Calculations on K3VMo3O13·2H2O [C2/m] with r²SCAN yield a formation energy of -2.00 eV/atom. Calculations on Al8GaSi [P1] with GGA-PBEsol yield a density of states within about 0.2 eV of the Fermi level of 0.408 states/eV per atom. With GGA-PBEsol, we obtain for Ca4Ga6O12S [I-43m] an onset of strong absorption (10 per μm) of 4.384 eV, a reflectance at 589 nm of 9.211 %, a refractive index at 589 nm of 1.871, an extinction coefficient at 589 nm of 0.000, a refractive index at 193 nm of 1.741 and an extinction coefficient at 193 nm of 0.762. Calculations on Ca6HfSe8 [Fm-3m] with r2SCAN0 yield a theoretical band gap of 3.76 eV. With HSE06, we obtain for an O-for-Br substitution in RbAuBr4 [P2_1/c] (crystallographic site 4e, x/a = 0.46, y/b = 0.7, z/c = 0.33) a transition level above valence band (+1/0) of 1.42 eV, a transition level below conduction band (+1/0) of 1.02 eV, a transition level above valence band (0/-1) of 1.95 eV and a transition level below conduction band (0/-1) of 0.48 eV. With HSE06, we obtain for the (001) facet of BaSe3 [P-42_1m] (2 Se termination above Se, from the bulk band edges) a surface ionization energy of 6.46 eV. Calculations on Ni2CuPb [I4/mmm] with PET-OMat-S (machine-learned potential) (remark: without LO-TO splitting) yield a highest zone-center phonon frequency of 206 cm-1. With HSE06, we obtain for Rb3MnF7 [P4/mbm] a sizes of the largest moments within atomic spheres (Mn) of 2.53 μB. With HSE06, we obtain for Ar hopping between interstitial positions in Y2O3 [Ia-3] (bixbyite, neutral charge state) a migration barrier (in all three dimensions) of 1.80 eV. Calculations on Ba6Ag5Ge [Immm] with r²SCAN yield a reflectance (450 nm) of 49 %, a reflectance (550 nm) of 37 %, a reflectance (633 nm) of 34 % and a reflectance (650 nm) of 36 %. Calculations on Sr3Ag8In3 [C2/m] with r²SCAN yield an electrons per atom (filled shells, Ag 4d) of 9.9, a band centre from the Fermi level (filled shells, Ag 4d) of -4.95 eV, an electrons per atom (filled shells, In 5s) of 1.5, a band centre from the Fermi level (filled shells, In 5s) of -5.55 eV, an electrons per atom (filled shells, In 5p) of 2.7 and a band centre from the Fermi level (filled shells, In 5p) of -2.20 eV. With r²SCAN, we obtain for fluorite-type PtSn2 ((110) in-plane biaxial strain of -2.4%) (remark: without LO-TO splitting) a highest zone-center phonon frequency of 157 cm-1. With r²SCAN, we obtain for Cu2Al2Se3Te [C2] a mean electron effective mass of 0.16 m_e. With r2SCAN+rVV10 with HSE06 band edges, we obtain for a Se self-interstitial in ordered CdSe0.5S0.5 [P-4m2] a transition level above valence band (+2/+1) of 0.21 eV, a transition level below conduction band (+2/+1) of 1.55 eV, a transition level above valence band (+1/0) of 0.50 eV and a transition level below conduction band (+1/0) of 1.26 eV. Calculations on Ni4Rh4Cu [I4/mmm] with r²SCAN yield a shear modulus of 97.1 GPa, a Young's modulus of 253 GPa, a Poisson ratio of 0.31, a density of 10.6 g/cm³, a hydrostatic bulk modulus of 216 GPa and a universal anisotropy index of 0.89. With r²SCAN, we obtain for PdSeO3 [Pnma] a field gradient Vzz (Se) of -34.6 ×10²¹ V/m² and a field gradient's asymmetry (Se) of 0.02. Calculations on CaMg2N2 [P-3m1] with HSE06 yield a lattice thermal conductivity along a at 300 K by the Boltzmann equation in HSE06 of 16.61 W/(m K), a lattice thermal conductivity along b at 300 K by the Boltzmann equation in HSE06 of 16.61 W/(m K), a lattice thermal conductivity along c at 300 K by the Boltzmann equation in HSE06 of 13.30 W/(m K), a free path beyond which half of the heat is carried at 300 K by the Boltzmann equation in HSE06 of 26.2 nm, a mean lattice thermal conductivity with one isotope of each element at 300 K by the Boltzmann equation in HSE06 of 15.95 W/(m K) and a share of the heat-carrying phonons' scattering that is by four-phonon collisions at 300 K by the Boltzmann equation in HSE06 of 6.4 %. With GGA-PBEsol, we obtain for RbKTl2BrCl3 [Pm] a volume of 33.3 Å³/atom. With r2SCAN+rVV10, we obtain for Al2ZrS5 [I4_1/amd] a density of 3.12 g/cm³, an energy above competing phases of 31 meV/atom and a cohesive energy of 5.04 eV/atom. With r²SCAN, we obtain for YbIr [Pm-3m] a formation energy of -0.63 eV/atom. Calculations on Ca3Al2Ge2 [C2/m] with r²SCAN yield a states at the Fermi level of 0.31 per eV per atom. Calculations on the In0.125Ga0.875P/In0.25Al0.375Ga0.375P heterojunction on Al0.375Ga0.625P(001) with HSE06+SOC yield an electron barrier from the first layer into the second of -0.246 eV, a hole barrier from the first layer into the second of 0.148 eV, a theoretical first layer's gap of 2.13 eV and a theoretical second layer's gap of 2.03 eV. With r2SCAN+rVV10, we obtain for CsK3Tl2Br6 [C2/m] a formation energy of -1.62 eV/atom. With r²SCAN, we obtain for GeO [P2_12_12_1] an electron Frohlich coupling of 0.979, an electron polaron binding of 66 meV, an electron polaron mass of 0.68 m_e, a hole Frohlich coupling of 1.16, a hole polaron binding of 78 meV and a hole polaron mass of 1.0 m_e.